rock-salt TiC (Fm-3m) | OFR2 | volume of the conventional unit cell 80.48 Å³ | number of atoms in the cell 8 | volume per atom 10.06 Å³